DFT results

When C15 KBi₂ is calculated with DFT-PBE, the volume of the conventional unit cell (24 atoms) is 889.8 Å³ and the volume per atom is 37.08 Å³. We ran LDA+U on BaCo₂Ge₂ (I4/mmm, tetragonal) and found that its volume of the unit cell is 183.6 Å³ and its number of formula units Z is 2. When zinc-blende Sn₀.₅Ge₀.₅ is calculated with DFT-PBE, the unit cell volume is 240.0 Å³ and the number of atoms in the cell is 8. We ran DFT-PBE on CsKSe₃ (Cmc2₁, orthorhombic) and found that its volume of the conventional unit cell (Z = 4) is 725.9 Å³. We ran PET-OMAD-S (machine-learned potential) on beta-Zr₂N₂S and found that its unit cell volume (10 atoms) is 142.2 Å³. When ScClBr2 (C2/m) is calculated with r2SCAN+D3(BJ), the unit cell volume is 468.4 Å³ and the number of formula units Z is 4. When lithium oxychloride (Li₃OCl) (R3̄m, rhombohedral) is calculated with DFT-r2SCAN, the cell volume (hexagonal axes, 30 atoms) is 379.8 Å³ and the volume per atom is 12.66 Å³. When Ga₂SiTe (I4̄2d, tetragonal) is calculated with HSE06+D3, the conventional cell volume is 398.4 Å³, the number of atoms in the cell is 16 and the volume per atom is 24.90 Å³. We ran DFT-r2SCAN on KScO₂ (R3̄m, rhombohedral) and found that its cell volume V (hexagonal axes) is 163.8 Å³, its number of formula units Z is 3 and its volume per atom is 13.65 Å³. We ran PET-OMat-S (machine-learned potential) on Co₄LiZnGe₂ (P4/mmm, tetragonal) and found that its unit cell volume (Z = 1) is 93.35 Å³. We ran r2SCANh on Li₂₇Mg₆Mn₅N₂₂ (P1, triclinic) and found that its cell volume (60 atoms) is 592.2 Å³ and its volume per atom is 9.870 Å³. When Tl₂MgHfSe₄ (C2/c, monoclinic) is calculated with r2SCAN+rVV10, the unit-cell volume is 819.5 Å³, the number of formula units Z is 4 and the volume per atom is 25.61 Å³. We ran DFT-HSE06 on cadmium oxide (CdO) (P3m1, trigonal) and found that its unit-cell volume (12 atoms) is 196.0 Å³ and its volume per atom is 16.33 Å³. We ran MACE-MPA-0+D3(BJ) (machine-learned potential) on Hf₂SnS₄Se₂ (P3̄m1, trigonal) and found that its volume of the unit cell is 209.0 Å³ and its number of atoms in the cell is 9. When TiSi₃O₈ (R3m, rhombohedral) is calculated with rigid-ion Morse (force field), the unit cell volume (hexagonal axes, 36 atoms) is 665.4 Å³. We ran DFT-PBEsol on Sr₂CaB₂Se₆ (C2/m, monoclinic) and found that its unit cell volume (Z = 2) is 556.3 Å³. We ran r2SCAN+rVV10 on Ge2Bi2S2Te3 (R3m) and found that its cell volume (hexagonal axes) is 764.1 Å³, its number of atoms in the cell is 27 and its volume per atom is 28.30 Å³. We ran PET-OMat-S (machine-learned potential) on InGaNSb (Pmn2₁, orthorhombic) and found that its cell volume (8 atoms) is 175.3 Å³. We ran r2SCAN+rVV10 on ThTiO₄ (I4₁/a, tetragonal) and found that its unit cell volume is 311.5 Å³ and its number of formula units Z is 4. When ScPtAgIn (F4̄3m, cubic) is calculated with DFT-r2SCAN, the cell volume (16 atoms) is 291.1 Å³ and the volume per atom is 18.20 Å³. We ran DFT-r2SCAN on UFeAl (Amm2, orthorhombic) and found that its unit cell volume is 312.3 Å³ and its number of atoms in the cell is 18. When lautite (CuAsS) is calculated with DFT-r2SCAN, the volume of the unit cell (12 atoms) is 231.2 Å³ and the volume per atom is 19.27 Å³. We ran DFT-r2SCAN on MnNiSb₂ (P3̄m1, trigonal) and found that its cell volume is 77.12 Å³ and its number of formula units Z is 1. We ran DFT-r2SCAN on dicalcium germanide (Ca₂Ge) (Fm3̄m, cubic) and found that its cell volume (12 atoms) is 368.6 Å³. We ran r2SCAN+rVV10 on Li₂RhSb (F4̄3m, cubic) and found that its unit cell volume (16 atoms) is 239.7 Å³. When Au3Cu4 (Imm2) is calculated with PET-OMAD-S (machine-learned potential), the conventional cell volume is 194.1 Å³, the number of atoms in the cell is 14 and the volume per atom is 13.86 Å³. We ran DFT-PBE on ZrTiN2 (C2/m) and found that its cell volume V is 261.7 Å³, its number of atoms in the cell is 24 and its volume per atom is 10.90 Å³. When KLiO (Cmce) is calculated with r2SCAN+U, the cell volume V is 348.7 Å³ and the number of atoms in the cell is 24. We ran DFT-r2SCAN on ordered Mg₀.₅Zn₀.₅Pt₃ (P4/mmm, tetragonal) and found that its cell volume (8 atoms) is 119.7 Å³. We ran HISS on NaAlO2 (I-42d) and found that its unit-cell volume (Z = 4) is 193.0 Å³. When HfSnO₄ (Cmmm, orthorhombic) is calculated with MACE-MPA-0+D3(BJ) (machine-learned potential), the unit cell volume is 150.1 Å³, the number of atoms in the cell is 12 and the volume per atom is 12.51 Å³. When Pb₂Sb₂S₃Po₂ (P3̄m1, trigonal) is calculated with rVV10, the unit cell volume (Z = 1) is 271.5 Å³.